Calculated properties

## monoclinic TlMo₃O₈ (C2/m, monoclinic)
HSE06 results
sizes of the largest moments within atomic spheres (Mo): 1.60 μB

## monoclinic KCaTiCl₆ (C2/c, monoclinic)
HSE06 results
sizes of the largest moments within atomic spheres (Ti): 0.83 μB

## monoclinic Li₄GaIrO₆ (C2, monoclinic)
HSE06 results
sizes of the largest moments within atomic spheres (Ir): 0.92 μB
sizes of the largest moments within atomic spheres (O): 0.17 μB

## monoclinic Tl₂NbI₄Br₂ (C2/m, monoclinic)
HSE06 results
sizes of the largest moments within atomic spheres (Nb): 0.67 μB